First-principles data

Y2Ag3Ga (space group Pmm2)
functional: DFT-r2SCAN
absorption cross section per unit volume of a small sphere in water from 400 to 700 nm: 28 μm²/μm³
absorption cross section per unit volume of a small sphere in water from 700 to 1350 nm: 5.8 μm²/μm³

Al2SiO5 (space group Pnnm)
functional: DFT-r2SCAN
max. polar LO freq.: 1088 cm⁻¹